## hcp magnesium in P63/mmc
EAM (force field) results
unit cell volume (2 atoms): 46.19 Å³

## Si11Ge in C2
GAM results
unit cell volume (24 atoms): 437.3 Å³

## BNbO4 in I-4
HSEsol results
unit cell volume: 214.3 Å³
number of formula units Z: 2
volume per atom: 17.86 Å³

## GaAl3N2As2 in P3m1
PET-OMAD-S (machine-learned potential) results
unit cell volume: 129.8 Å³
number of formula units Z: 1